r2SCAN meta-GGA gives CrHfN2 (R-3m) an unscreened plasma energy of the conduction electrons of 5.61 eV, a lowest principal unscreened plasma frequency of 5.51 eV, a position of the lowest plasmon resonance of 15.08 eV, an αs (opaque sample) of 47 %, a visible transmittance T_vis at a film thickness of 10 nm of 55 % and an energy width ΔE of the hyperbolic window of 0.00 eV. r2SCAN meta-GGA gives Y4PS3 (Cmmm) an unscreened plasma energy of the conduction electrons of 5.18 eV, a lowest principal unscreened plasma frequency of 4.76 eV, a position of the lowest plasmon resonance of 2.38 eV, an optical transparency window width ΔE above the plasmon of 0.19 eV, a −ε′/ε″ (633 nm) of 2.8 and an αs (opaque sample) of 33 %. r2SCAN meta-GGA gives La3Pt8Ga (R3m) an unscreened plasma energy of the conduction electrons of 3.01 eV, a lowest principal unscreened plasma frequency of 2.95 eV, a position of the lowest plasmon resonance of 12.03 eV, an αs (opaque sample) of 45 %, a visible transmittance T_vis at a film thickness of 10 nm of 19 % and an energy width ΔE of the hyperbolic window of 0.00 eV. r2SCAN meta-GGA gives AgAu4ZnAl2 (R-3m) an unscreened plasma energy of the conduction electrons of 8.56 eV, a lowest principal unscreened plasma frequency of 8.29 eV, a position of the lowest plasmon resonance of 14.91 eV, a −ε′/ε″ (633 nm) of 0.69, an αs (opaque sample) of 22 % and a visible transmittance T_vis at a film thickness of 10 nm of 21 %. r2SCAN meta-GGA gives PrNi4Cd (F-43m) an unscreened plasma energy of the conduction electrons of 3.13 eV, a position of the lowest plasmon resonance of 11.64 eV, a −ε′/ε″ (633 nm) of 0.44, an αs (opaque sample) of 39 %, a visible transmittance T_vis at a film thickness of 10 nm of 27 % and an average imaginary part of the interband relative permittivity (800–2500 nm) of 48. r2SCAN meta-GGA gives β-brass (CuZn) (Pm-3m) an unscreened plasma energy of the conduction electrons of 9.88 eV, a position of the lowest plasmon resonance of 2.49 eV, an interband transition threshold of 2.48 eV, an optical transparency window width ΔE above the plasmon of 0.00 eV, a −ε′/ε″ (633 nm) of 12 and an αs (opaque sample) of 16 %. r2SCAN meta-GGA gives YPtAuZn (R3m) an unscreened plasma energy of the conduction electrons of 5.96 eV, a lowest principal unscreened plasma frequency of 4.26 eV, a position of the lowest plasmon resonance of 12.30 eV, a −ε′/ε″ (633 nm) of 0.78, an αs (opaque sample) of 34 % and a visible transmittance T_vis at a film thickness of 10 nm of 38 %. r2SCAN meta-GGA predicts that Tm2Ni2In (Cmmm) has an unscreened plasma energy of the conduction electrons of 4.65 eV, a lowest principal unscreened plasma frequency of 2.83 eV, a position of the lowest plasmon resonance of 12.84 eV, a −ε′/ε″ (633 nm) of 0.41, an αs (opaque sample) of 39 % and a visible transmittance T_vis at a film thickness of 10 nm of 32 %. r2SCAN meta-GGA gives RbZn3F9 (P6/mmm) an unscreened plasma energy of the conduction electrons of 2.62 eV, a lowest principal unscreened plasma frequency of 2.33 eV, a position of the lowest plasmon resonance of 2.72 eV, an optical transparency window width ΔE above the plasmon of 8.30 eV, a −ε′/ε″ (633 nm) of 0.27 and an αs (opaque sample) of 48 %. r2SCAN meta-GGA gives LuRu3B2 (P6/mmm) an unscreened plasma energy of the conduction electrons of 4.53 eV, a lowest principal unscreened plasma frequency of 3.84 eV, a position of the lowest plasmon resonance of 10.75 eV, a −ε′/ε″ (633 nm) of 0.17, an αs (opaque sample) of 38 % and a visible transmittance T_vis at a film thickness of 10 nm of 32 %. r2SCAN meta-GGA gives Y3NbPd12 (P4/mmm) an unscreened plasma energy of the conduction electrons of 3.32 eV, a lowest principal unscreened plasma frequency of 3.07 eV, a position of the lowest plasmon resonance of 9.48 eV, an αs (opaque sample) of 47 %, a visible transmittance T_vis at a film thickness of 10 nm of 19 % and an energy width ΔE of the hyperbolic window of 0.00 eV. r²SCAN+rVV10 predicts that La3SiN (Pnma) has an unscreened plasma energy of the conduction electrons of 2.43 eV, a lowest principal unscreened plasma frequency of 2.20 eV, a position of the lowest plasmon resonance of 11.94 eV, an αs (opaque sample) of 51 %, a visible transmittance T_vis at a film thickness of 10 nm of 31 % and an energy width ΔE of the hyperbolic window of 0.00 eV.